At the r²SCAN with spin–orbit coupling level, orthorhombic As2Ca2Mg (space group Cmc2_1, no. 36) shows a undoped conductivity over relaxation time (a, 900 K) of 0.00078 ×10¹⁸ per Ω m s, a undoped conductivity over relaxation time (b, 900 K) of 0.00023 ×10¹⁸ per Ω m s and a undoped conductivity over relaxation time (c, 900 K) of 0.00026 ×10¹⁸ per Ω m s.